First-principles data

We ran HSE06 on zinc silicate (space group Pbca) (carriers: electrons) and found that its smallest principal electron effective mass (HSE06) is 0.37 m₀, its HSE06 electron effective mass along the heaviest direction is 0.41 m₀, its assured electron density-of-states effective mass (HSE06) is 0.38 m₀, its electron Fermi-surface complexity factor calculated with the HSE06 hybrid functional is 1, its assured electron complexity factor (HSE06) is 1 and its HSE06 minimum direct CB1–CB2 splitting near the CBM is 1.56 eV.